When FrNaPbF₆ (No. 149) is calculated with r²SCAN, the main component V_zz of the EFG tensor at Fr is -13.3 ×10²¹ V/m², the EFG asymmetry parameter η at the Fr site is 0.00, the main component V_zz of the EFG tensor at Na is 0.38 ×10²¹ V/m², the EFG asymmetry parameter η at the Na site is 0.00, the magnitude of the Na quadrupole coupling constant is 0.957 MHz and the position of the highest-frequency peak in the sodium NQR spectrum is 0.478 MHz. When Ca₂LaAgF₈ (No. 139) is calculated with r²SCAN, the total (electronic + ionic) dielectric constant is 8.3. When NdPS (Pnma) (at 600 K) is calculated with r²SCAN, the third-order force as a percentage of the second-order force for classical thermal displacements is 23, the percentage contribution of four-phonon processes to the scattering of heat-carrying phonons is 8 and the percentage of lattice thermal conductivity from wave-like tunnelling is 7. When MnInO3 (P63/mmc) is calculated with r2SCAN+U, the hole effective mass in the ab plane is 0.69 m₀.